First-principles data

La<sub>2</sub>OS<sub>2</sub> [P2<sub>1</sub>/c], holes in the valence band
functional: HSE06 + spin-orbit coupling
Seebeck coefficient at 300 K (doping 1e+18 per cm³): 583 μV/K
Seebeck coefficient at 300 K (doping 1e+19 per cm³): 386 μV/K
Seebeck coefficient at 300 K (doping 1e+20 per cm³): 195 μV/K
Seebeck coefficient at 300 K (doping 1e+21 per cm³): 37 μV/K

Na<sub>2</sub>Cd<sub>3</sub>(P<sub>2</sub>O<sub>7</sub>)<sub>2</sub> [P-1], negative charge carriers (e⁻)
functional: HSE06 + spin-orbit coupling
Seebeck coefficient at 300 K (doping 1e+18 per cm³): -396 μV/K
Seebeck coefficient at 300 K (doping 1e+19 per cm³): -206 μV/K
Seebeck coefficient at 300 K (doping 1e+20 per cm³): -65 μV/K

Ca<sub>3</sub>SiO [Imma], holes in the valence band
functional: HSE06 + spin-orbit coupling
Seebeck coefficient at 300 K (doping 1e+18 per cm³): 402 μV/K
Seebeck coefficient at 300 K (doping 1e+19 per cm³): 219 μV/K
Seebeck coefficient at 300 K (doping 1e+20 per cm³): 78 μV/K
Seebeck coefficient at 300 K (doping 1e+21 per cm³): 22 μV/K

BiMg2InO6 [R3], electrons
functional: r2SCAN + spin-orbit coupling
Seebeck coefficient at 300 K (doping 1e+18 per cm³): -360 μV/K
Seebeck coefficient at 300 K (doping 1e+19 per cm³): -175 μV/K
Seebeck coefficient at 300 K (doping 1e+20 per cm³): -52 μV/K

ordered GaSb<sub>0.125</sub>As<sub>0.875</sub> [F-43m], holes in the valence band
functional: r2SCAN + spin-orbit coupling
remark: The undoped crystal's own electrons and holes change the coefficient by 10 μV/K or more up to 10¹⁸ per cm³ at 600 K and up to 10¹⁹ at 900 K, and the second set's often at heavier doping and lower temperature too. Those values, of which some even have their sign reversed, hang on the gap, and on giving electrons and holes the same relaxation time. r2SCAN usually makes a gap too narrow. HSE06 gives these bands a gap of 0.83 eV
Seebeck coefficient at 300 K (doping 1e+18 per cm³): 419 μV/K
Seebeck coefficient at 300 K (doping 1e+19 per cm³): 229 μV/K
Seebeck coefficient at 300 K (doping 1e+20 per cm³): 88 μV/K
Seebeck coefficient at 300 K (doping 1e+21 per cm³): 35 μV/K

BaYZn<sub>3</sub>GaO<sub>7</sub> [P6<sub>3</sub>mc], negative charge carriers (e⁻)
functional: HSE06 + spin-orbit coupling
Seebeck coefficient at 300 K (doping 1e+18 per cm³): -356 μV/K
Seebeck coefficient at 300 K (doping 1e+19 per cm³): -171 μV/K
Seebeck coefficient at 300 K (doping 1e+20 per cm³): -47 μV/K

Bi<sub>2</sub>SiO<sub>5</sub> (bismuth metasilicate) [C2/c], holes in the valence band
functional: r2SCAN + spin-orbit coupling
remark: The holes are so heavy that they may hop rather than move in bands, which the calculation assumes
Seebeck coefficient at 300 K (doping 1e+18 per cm³): 740 μV/K
Seebeck coefficient at 300 K (doping 1e+19 per cm³): 541 μV/K
Seebeck coefficient at 300 K (doping 1e+20 per cm³): 343 μV/K

GaAl(BO3)2 [R-3], holes
functional: HSE06 + spin-orbit coupling
Seebeck coefficient at 300 K (doping 1e+18 per cm³): 678 μV/K
Seebeck coefficient at 300 K (doping 1e+19 per cm³): 480 μV/K
Seebeck coefficient at 300 K (doping 1e+20 per cm³): 286 μV/K
Seebeck coefficient at 300 K (doping 1e+21 per cm³): 126 μV/K